[r2SCAN+U] K2TlUBr8 in P2/m: net magnetic moment = 0.00 μB per formula unit